Q: What does DFT (r2SCAN) give for Y4GaSi3 in Pmm2?
A: The magnetic moment is 0.10 μB/formula unit.

Q: What does DFT (r2SCAN) give for B20 CoGe in P213?
A: The net moment per formula unit is 0.00 μB.

Task: estimate the DFT (r2SCAN) result for CsTi2OSe2 in P4/mmm.
Answer: total magnetic moment 0.00 μB per formula unit

Q: What does DFT (r2SCAN) give for Gd$_2$Ti$_2$O$_7$ in C2/m, #12?
A: The magnetic moment is 0.00 μB/formula unit.

Task: estimate the DFT (r2SCAN) result for MgAu(CN)$_3$ in P2$_1$/m, #11.
Answer: magnetic moment per formula unit 0.00 μB

Task: estimate the DFT-PBEsol result for D019 Mn$_3$Ge.
Answer: magnetic moment 4.38 μB per formula unit

Q: What does DFT (r2SCAN) give for CuCrZrS$_4$ in P2/m, #10?
A: The magnetic moment is 0.00 μB/formula unit.

Q: What does optB86b-vdW give for Co$_2$Ag$_2$AlAs in P3m1, #156 (remark: doubtful)?
A: The total spin moment is 0.00 μB/formula unit.

Q: What does r²SCAN+U give for Cr2GeO6 in P42/mnm?
A: The net magnetic moment is 4.00 μB/formula unit.

Q: What does DFT (r2SCAN) give for V$_4$CSe$_5$ in C2/m, #12?
A: The total spin moment is 0.00 μB per formula unit.

Q: What does DFT (r2SCAN) give for Ag$_2$CoF$_4$ in Pbam, #55 (remark: another spin order may be lower)?
A: The total magnetic moment per formula unit is 3.00 μB.

Task: estimate the DFT-PBEsol result for Ni4Cu3 in I4/mmm (remark: other calculations of this phase find no net moment).
Answer: net magnetic moment 1.60 μB per formula unit

Task: estimate the DFT-PBEsol result for Co$_5$Ge in P-3m1, #164.
Answer: total spin moment 6.81 μB/formula unit

Q: What does TPSS give for Hg$_2$CrO$_4$ in I4/mmm, #139 (remark: another spin order may be lower)?
A: The magnetic moment is 1.13 μB per formula unit.

Task: estimate the DFT (r2SCAN) result for RuRh$_3$Co$_2$ in P3m1, #156 (remark: another spin order may be lower).
Answer: net magnetic moment 3.42 μB per formula unit

Q: What does rev-vdW-DF2 give for FeZnTe$_2$ in P-4m2, #115?
A: The total spin moment is 0.00 μB/formula unit.

Task: estimate the DFT-PBE result for LiMn$_6$Ga$_2$Ge$_4$ in P6/mmm, #191.
Answer: total moment μ$_{tot}$ 13.17 μB per formula unit

Q: What does optB86b-vdW+SOC give for BaCeFe$_2$O$_6$ in P4/mmm, #123 (remark: doubtful; another spin order may be lower)?
A: The magnetic moment is 5.19 μB per formula unit.

Task: estimate the DFT (r2SCAN) result for Co$_2$VGa in Fm-3m, #225.
Answer: total spin moment 2.0 μB per formula unit

Q: What does DFT (r2SCAN) give for Pa15SbN16 in Im-3m?
A: The magnetic moment is 0.00 μB per formula unit.

Task: estimate the hybrid DFT (HSE06) result for LiUSe$_2$ in R-3m, #166.
Answer: magnetic moment 3.0 μB/formula unit

Q: What does DFT (r2SCAN) give for FeAg$_2$CuO$_4$ in P2/m, #10 (remark: other calculations of this phase find no net moment)?
A: The total spin moment per formula unit is 2.87 μB.

Task: estimate the r²SCAN+rVV10 result for GeS in Ama2, #40.
Answer: net magnetic moment 0.00 μB/formula unit

Task: estimate the AM05 result for Mn$_2$ReAl$_5$ in Amm2, #38 (remark: another spin order may be lower).
Answer: magnetic moment 4.80 μB/formula unit